compound	space group	method	remark	result
As$_{2}$MgNa$_{2}$Zn	P$\bar{4}$m2	PET-OMat-S (machine-learned potential)	-	unit cell volume 135.1 Å³; number of atoms in the cell 6
alpha-Sn	Fd$\bar{3}$m	MACE-MPA-0 (machine-learned potential)	-	volume of the conventional unit cell (8 atoms) 286.4 Å³
Pd2Si	P-62m	PET-OMat-S (machine-learned potential)	-	unit-cell volume (Z = 3) 129.7 Å³
ordered Ge$_{0.25}$Si$_{0.75}$C	Pmn2$_{1}$	HSEsol	-	volume of the conventional unit cell (16 atoms) 168.5 Å³
CoRuSi$_{2}$	P4/mmm	vdW-DF	-	unit cell volume 49.29 Å³; number of formula units Z 1; volume per atom 12.32 Å³
AlRu$_{3}$Ti$_{4}$	P4/mmm	PET-OMAD-S (machine-learned potential)	-	unit cell volume 115.9 Å³; number of formula units Z 1
Ag3PO4	P-43n	revPBE+D3	-	conventional cell volume 220.2 Å³; number of atoms in the cell 16
BiSbS3	C2	PET-OMAD-S (machine-learned potential)	doubtful: it relaxed to a cell whose proportions differ from the given one's by over 8%	volume of the unit cell 489.5 Å³; number of formula units Z 4
rock-salt MgSe	Fm-3m	PBEsol	-	unit-cell volume 161.7 Å³; number of atoms in the cell 8
BaCdOPo	P6$_{3}$mc	PBEsol	-	unit cell volume (Z = 2) 228.7 Å³
Ba$_{2}$N	P4/nmm	PET-MAD-S 1.6 (machine-learned potential)	-	volume of the unit cell (Z = 2) 265.7 Å³
thiospinel Cr$_{2}$FeS$_{4}$	-	HSE06+D3	D3 may have made this false	volume of the conventional unit cell (Z = 8) 990.1 Å³